First-principles data

1. Ti4CrSn3 in P-31m: r2SCAN unit cell volume 296.8 Å³, number of formula units Z 2, volume per atom 18.55 Å³
2. monoclinic LiMnF4 in P21/c: r2SCAN+U cell volume (12 atoms) 130.9 Å³, volume per atom 10.91 Å³
3. orthorhombic FeCo5 in Cmmm: PBEsol cell volume (Z = 2) 126.8 Å³, volume per atom 10.56 Å³
4. orthorhombic CuInSeS in I212121: r2SCAN+rVV10 cell volume V 360.2 Å³, number of atoms in the cell 16
5. La7Pt2Ag in P4/mbm: r2SCAN cell volume V 627.0 Å³, number of formula units Z 2, volume per atom 31.35 Å³
6. rhombohedral NaZr2BiTe2 in R-3m: BEEF-vdW conventional cell volume (hexagonal axes) 515.2 Å³, number of atoms in the cell 18
7. cubic ZrB2 in Pm-3m: r2SCAN volume of the unit cell 100.5 Å³, number of atoms in the cell 9
8. tetragonal B2Te5 in I4/m: PBE cell volume 389.5 Å³, number of formula units Z 2
9. ErPt2 Laves phase: vdW-DF2 conventional cell volume (24 atoms) 489.1 Å³
10. rhombohedral KTlInTiCl6 in R3: r2SCAN volume of the unit cell (hexagonal axes, 30 atoms) 886.1 Å³
11. tetragonal Ni2PtPd in P4/mmm: PBE unit cell volume (4 atoms) 53.29 Å³, volume per atom 13.32 Å³
12. B2 RhAl: PBEsol cell volume 26.27 Å³, number of atoms in the cell 2
13. monoclinic ZrTiSe6 in Pm: rVV10 cell volume (8 atoms) 189.4 Å³
14. Pd3Au2Sn8 in Cmmm: r2SCAN volume of the conventional unit cell 593.8 Å³, number of formula units Z 2
15. tetragonal MgSiF6 in I4/m: r2SCAN unit cell volume (Z = 2) 190.6 Å³
16. cubic PdAsS in P213: r2SCAN unit cell volume (12 atoms) 215.0 Å³
17. tetragonal Nb8Ag in I4/mmm: PBEsol unit-cell volume 315.0 Å³, number of atoms in the cell 18, volume per atom 17.50 Å³
18. hexagonal TiSiC2 in P63mc: PBE cell volume V (Z = 2) 94.59 Å³
19. orthorhombic SnSi2O6 in C222: PBEsol unit cell volume (18 atoms) 292.7 Å³, volume per atom 16.26 Å³
20. rhombohedral Ba4AgAu2Bi in R-3m: PET-OMat-S (machine-learned potential) unit cell volume (hexagonal axes) 868.0 Å³, number of formula units Z 3, volume per atom 36.17 Å³
21. tetragonal SrAg6Sn2 in P4/mmm: PBEsol cell volume V 191.4 Å³, number of atoms in the cell 9
22. monoclinic Mg3Ta2O8 in C2/c: r2SCAN unit-cell volume 640.1 Å³, number of formula units Z 4, volume per atom 12.31 Å³
23. tetragonal MnRuSn4 in I422: r2SCAN unit-cell volume 240.5 Å³, number of formula units Z 2, volume per atom 20.04 Å³
24. wurtzite AlN in P63mc: r2SCAN conventional cell volume (4 atoms) 41.60 Å³
25. tetragonal NbSiAs in P4/nmm: r2SCAN+rVV10 unit cell volume (6 atoms) 96.53 Å³
26. hexagonal ZrSiC2 in P63mc: PBE unit cell volume (8 atoms) 108.0 Å³
27. tetragonal V3Mo2Rh in P4/mmm: PBEsol cell volume V (Z = 1) 82.89 Å³
28. tetragonal Hg5SeTe4 in I-4: r2SCAN+rVV10 volume of the conventional unit cell 670.2 Å³, number of formula units Z 2, volume per atom 33.51 Å³
29. Ag4Sn in I4/m: MACE-MPA-0 (machine-learned potential) volume of the conventional unit cell 191.4 Å³, number of formula units Z 2
30. trigonal Na3TaI2F6 in P-3: r2SCAN unit cell volume (12 atoms) 258.2 Å³
31. monoclinic Sc9Ti3Mo8Ge4Si12 in Pm: r2SCAN volume of the conventional unit cell 580.7 Å³, number of atoms in the cell 36, volume per atom 16.13 Å³
32. monoclinic GaAlIn3BP6 in Cm: r2SCAN unit-cell volume (24 atoms) 508.7 Å³, volume per atom 21.20 Å³